First-principles data

AMSET without the carriers' screening of phonons (r2SCAN's bands fitted to HSE06's, with spin-orbit coupling) run on RbCuHfSe₃ (Cmcm), temperature: 600, bands: hse06, carriers: electrons, doping: 19 finished: Seebeck coefficient calculated with AMSET at 600 K and an electron concentration of 10¹⁹ cm⁻³ = -457 μV/K, AMSET-calculated power factor (PF) at 600 K, maximised over electron concentration = 8.1 μW/(cm K²), n-type PF_max at 600 K (AMSET, best axis) = 24.1 μW/(cm K²), thermoelectric power factor (PF) anisotropy ratio, best/worst axis, with electron doping optimised for the best axis (AMSET, T = 600 K) = 657.7, zT_max (n-type, 600 K, assumed κ_lat) = 0.35